DFT results

When Cr3Li4O12V3 (space group P-1) is calculated with r2SCAN+U, the mean Bader basin volume V_Bader of Li is 3.0 Å³, the mean Bader basin volume V_Bader of Cr is 7.5 Å³, the mean Bader basin volume V_Bader of V is 7.0 Å³ and the mean Bader basin volume V_Bader of O is 12.9 Å³. When potassium tetrafluorocobaltate(II) (space group C2/m) is calculated with r2SCAN+U, the mean Bader basin volume V_Bader of K is 19.1 Å³, the mean Bader basin volume V_Bader of Co is 8.8 Å³ and the mean Bader basin volume V_Bader of F is 15.0 Å³. We ran r2SCAN on Cu10Ga34Ta7 (space group Cmmm) and found that its mean Bader basin volume V_Bader of Ta is 15.5 Å³, its mean Bader basin volume V_Bader of Cu is 14.3 Å³ and its mean Bader basin volume V_Bader of Ga is 16.5 Å³. When Cu2LaO8Ra2Ta (space group P4/mmm) is calculated with r2SCAN+U, the mean Bader basin volume V_Bader of Ra is 24.4 Å³, the mean Bader basin volume V_Bader of La is 17.2 Å³, the mean Bader basin volume V_Bader of Cu is 10.6 Å³, the mean Bader basin volume V_Bader of Ta is 8.8 Å³ and the mean Bader basin volume V_Bader of O is 12.7 Å³. We ran r2SCAN+rVV10 on C7H13NO2 (space group P-1) and found that its mean Bader basin volume V_Bader of C is 7.3 Å³, its mean Bader basin volume V_Bader of H is 5.5 Å³, its mean Bader basin volume V_Bader of O is 16.8 Å³ and its mean Bader basin volume V_Bader of N is 12.6 Å³. We ran r2SCAN on Ce2Ge2LaPd4Si2 (space group Immm) and found that its mean Bader basin volume V_Bader of La is 22.3 Å³, its mean Bader basin volume V_Bader of Ce is 20.7 Å³, its mean Bader basin volume V_Bader of Pd is 21.4 Å³, its mean Bader basin volume V_Bader of Ge is 23.0 Å³ and its mean Bader basin volume V_Bader of Si is 15.0 Å³. We ran r2SCAN on As3MnS6Tl (space group P31c) and found that its mean Bader basin volume V_Bader of Tl is 30.3 Å³, its mean Bader basin volume V_Bader of Mn is 11.6 Å³, its mean Bader basin volume V_Bader of As is 21.6 Å³ and its mean Bader basin volume V_Bader of S is 27.4 Å³. We ran r2SCAN on ErKO8Se2 (space group P-3) and found that its mean Bader basin volume V_Bader of K is 20.7 Å³, its mean Bader basin volume V_Bader of Er is 12.8 Å³, its mean Bader basin volume V_Bader of Se is 8.5 Å³ and its mean Bader basin volume V_Bader of O is 18.2 Å³. We ran r2SCAN+rVV10 on C16H14N2O2S (space group P-1) and found that its mean Bader basin volume V_Bader of C is 9.3 Å³, its mean Bader basin volume V_Bader of H is 6.7 Å³, its mean Bader basin volume V_Bader of O is 15.3 Å³, its mean Bader basin volume V_Bader of N is 15.5 Å³ and its mean Bader basin volume V_Bader of S is 24.9 Å³. We ran r2SCAN+rVV10 on BaThS3 (space group Pnma) and found that its mean Bader basin volume V_Bader of Ba is 25.7 Å³, its mean Bader basin volume V_Bader of Th is 20.8 Å³ and its mean Bader basin volume V_Bader of S is 29.7 Å³. We ran r2SCAN on BiSnSbO6 (space group P-31c) and found that its mean Bader basin volume V_Bader of Bi is 18.1 Å³, its mean Bader basin volume V_Bader of Sn is 10.0 Å³, its mean Bader basin volume V_Bader of Sb is 9.0 Å³ and its mean Bader basin volume V_Bader of O is 14.4 Å³. When NPdTi2V (space group P4/mmm) is calculated with r2SCAN, the mean Bader basin volume V_Bader of Ti is 9.9 Å³, the mean Bader basin volume V_Bader of V is 11.2 Å³, the mean Bader basin volume V_Bader of Pd is 24.6 Å³ and the mean Bader basin volume V_Bader of N is 10.7 Å³.